DFT results

At the SevenNet-l3i5 (machine-learned potential) level, Au3BiO6 (Cmmm) shows a volume of the conventional unit cell (Z = 2) of 289.8 Å³.

At the GGA-PBE level, Te<sub>3</sub>V<sub>2</sub> (R-3, No. 148) shows a volume of the conventional unit cell (hexagonal axes, 30 atoms) of 749.8 Å³.

According to r²SCAN, K2La2Ti3O10 (I4/mmm) has a volume of the conventional unit cell of 447.4 Å³, a number of atoms in the cell of 34 and a volume per atom of 13.16 Å³.

According to PET-MAD-S 1.6 (machine-learned potential), Ba<sub>2</sub>N<sub>4</sub>TiZr (P4mm, No. 99) has a volume of the conventional unit cell of 137.1 Å³, a number of atoms in the cell of 8 and a volume per atom of 17.13 Å³.

According to revTPSS, strontium dinitrate (Pa-3, No. 205) has a volume of the conventional unit cell of 483.1 Å³, a number of formula units Z of 4 and a volume per atom of 13.42 Å³.

At the r²SCAN level, AgIr2Cu21 (P2/m) shows a volume of the conventional unit cell of 287.8 Å³ and a number of atoms in the cell of 24.

At the r²SCAN level, Ni<sub>2</sub>PtRu<sub>7</sub> (P3m1, No. 156) shows a volume of the conventional unit cell of 132.0 Å³, a number of atoms in the cell of 10 and a volume per atom of 13.20 Å³.

At the r2SCANh level, GaAl2P3 (Cc) shows a volume of the conventional unit cell of 489.1 Å³ and a number of formula units Z of 4.

At the GGA-PBEsol level, Sc2Bi2TeSe (P4mm) shows a volume of the conventional unit cell of 152.4 Å³ and a number of formula units Z of 1.

At the PET-OMAD-S (machine-learned potential) level, Al<sub>3</sub>As<sub>3</sub>InP (Pm, No. 6) shows a volume of the conventional unit cell of 187.3 Å³ and a number of formula units Z of 1.

According to SevenNet-0 (machine-learned potential), CoMoSi (F-43m, No. 216) has a volume of the conventional unit cell (12 atoms) of 168.9 Å³.

According to r²SCAN, AgCd<sub>2</sub>Sn (F-43m, No. 216) has a volume of the conventional unit cell of 356.4 Å³ and a number of formula units Z of 4.

According to HSE, InS<sub>3</sub>Sc (I4<sub>1</sub>/amd, No. 141) has a volume of the conventional unit cell of 1872 Å³ and a number of formula units Z of 16.

At the PET-MAD-S 1.6 (machine-learned potential) level, Ag<sub>12</sub>AuIn<sub>3</sub> (Fmm2, No. 42) shows a volume of the conventional unit cell (Z = 4) of 1158 Å³.

According to GGA-PBEsol, Sr2SeSO2 (R3m) has a volume of the conventional unit cell (hexagonal axes, Z = 3) of 382.6 Å³.

According to MACE-MPA-0 (machine-learned potential), SrZrPd2 (P4/mmm) has a volume of the conventional unit cell (Z = 1) of 89.75 Å³ and a volume per atom of 22.44 Å³.